Calculated properties

r²SCAN+rVV10 with HSE06 band edges run on ordered SrSe0.2S0.8 [C2/m, No. 12], selenium monovacancy (VSe) (remark: further charges may be stable) finished: number of unpaired electrons (q = +2) = 0.00, number of unpaired electrons (q = +1) = 1, number of unpaired electrons (q = 0) = 0.00
r²SCAN+rVV10 with HSE06 band edges run on ZnK4As2 [R-3m, No. 166], lithium at the zinc position (LiZn) (remark: further charges may be stable) finished: number of unpaired electrons (q = 0) = 1, number of unpaired electrons (q = -1) = 0.00
r²SCAN with HSE06 band edges run on AlN, palladium at the aluminum position (PdAl) finished: number of unpaired electrons (q = +2) = 1, number of unpaired electrons (q = +1) = 2, number of unpaired electrons (q = 0) = 3, number of unpaired electrons (q = -1) = 2, number of unpaired electrons (q = -2) = 1, number of unpaired electrons (q = -3) = 0.00
r²SCAN+rVV10 with HSE06 band edges run on Te4O9 [R-3, No. 148], tellurium monovacancy (VTe), Wyck. 18f, x/a = 0.02, y/b = 0.28, z/c = 0.58 (remark: further charges may be stable) finished: number of unpaired electrons (q = +3) = 1, number of unpaired electrons (q = +2) = 0.00, number of unpaired electrons (q = +1) = 1, number of unpaired electrons (q = 0) = 0.00, number of unpaired electrons (q = -2) = 0.00, number of unpaired electrons (q = -4) = 0.00
r²SCAN+rVV10 with HSE06 band edges run on In2CdGeAs4 [I-42m, No. 121], arsenic monovacancy (VAs) finished: number of unpaired electrons (q = +1) = 0.00, number of unpaired electrons (q = 0) = 1, number of unpaired electrons (q = -1) = 0.00
r²SCAN with HSE06 band edges run on Be2Na4K2O5 [P4_2/mnm, No. 136], aluminum at the beryllium position (AlBe) finished: number of unpaired electrons (q = +1) = 0.00, number of unpaired electrons (q = 0) = 1
r²SCAN+rVV10 with HSE06 band edges run on trigonal Se, vacancy (VSe) (remark: From another starting structure this defect rearranged the whole cell, so a lower form exists, its energies are upper limits, and its levels may be wrong) finished: number of unpaired electrons (q = +1) = 1, number of unpaired electrons (q = 0) = 0.00, number of unpaired electrons (q = -1) = 1, number of unpaired electrons (q = -2) = 0.00
r²SCAN with HSE06 band edges run on Sr6SnO8 [Fm-3m], Al on Sn's site (remark: further charges may be stable) finished: number of unpaired electrons (q = 0) = 1, number of unpaired electrons (q = -1) = 0.00